| Compound | Space group | Case | Functional | Remark | Result |
|---|---|---|---|---|---|
| BaAgScF6 | P-31c | - | hybrid DFT (HSE06) | - | calculated min. direct gap 5.23 eV; calculated Eg^SOC 5.14 eV |
| Na3Cr2TiTe6 | C2/m | - | r2SCAN+rVV10 | - | energy above the convex hull 20 meV/atom; E_coh 3.38 eV atom⁻¹; D_calc 5.20 g/cm3; SOC-corrected formation energy -0.802 eV atom⁻¹ |
| KAgZnBr4 | P21/m | - | r2SCAN+rVV10 | - | zz component of the K electric-field-gradient tensor in its principal axis system -0.87 ×10²¹ V/m²; ηQ(K) 0.02; size of the K NMR quadrupolar coupling CQ 1.27 MHz; highest ν_NQR(K) 0.635 MHz; zz component of the Ag electric-field-gradient tensor in its principal axis system -5.86 ×10²¹ V/m²; ηQ(Ag) 0.70 |
| ZnFeO(AsO4) | P212121 | - | hybrid DFT (HSE06) | - | largest absolute integrated magnetization in any Fe atomic sphere 3.93 μB |
| amorphous La-Hf-O-N (cation ratio La:Hf = 59:41, N/(N+O) = 0.28) | - | - | r2SCAN+rVV10 | a learned potential made the glass; this method failed its lab check; its conductivities tend to be low | κAF(300 K) 0.732 W m⁻¹ K⁻¹; 300 K thermal diffusivity 0.341 mm²/s |
| TiIr | Cmcm | - | hybrid DFT (HSE06) | without LO-TO splitting | ω_max(Γ) 326 cm-1 |
| ScPSe3S | P-1 | - | r2SCAN+rVV10 | - | exfoliation energy normalised by in-plane area 15.4 meV/Å²; exfoliation energy E_exf 55 meV/atom; depth of the monolayer valence band maximum below the vacuum level 6.28 eV; monolayer electron affinity 4.64 eV |
| AlBN2 | P3m1 | +1% (0001) biaxial strain | hybrid DFT (HSE06) | - | calculated E_gap 5.76 eV |
| Cd31Be7Ga2S40 | P1 | (111) slab | DFT (r2SCAN) | - | γ_surf 0.56 J m-2 |
| P4O3S6 | P21/m | - | hybrid DFT (HSE06) | - | calculated E_gap 4.13 eV |
| YZnGe | P63/mmc | - | DFT (r2SCAN) | - | net magnetic moment μ 0.00 μ_B/atom |
| C9H6N12S4Zn4 | R3m | - | r2SCAN+rVV10 | - | average QTAIM atomic volume of Zn 11.9 Å^3; average QTAIM atomic volume of C 9.1 Å^3; average QTAIM atomic volume of N 14.9 Å^3; average QTAIM atomic volume of H 5.2 Å^3; average QTAIM atomic volume of S 28.6 Å^3 |